Computed values

r²SCAN run on ScAgCa2Se4 (P2/m) finished: n(Ag 4d) per atom summed over filled states = 9.9, band center ε_4d − E_VBM of occupied Ag states = -3.10 eV, n(Sc 3d) per atom summed over filled states = 1.6, n(Se 4p) per atom summed over filled states = 5.1, band center ε_4p − E_VBM of occupied Se states = -2.70 eV
r²SCAN run on MoVAs2 (Pmc2_1) finished: n(As 4p) per atom summed over filled states = 3.6, occupied As 4p band center relative to the Fermi level = -4.04 eV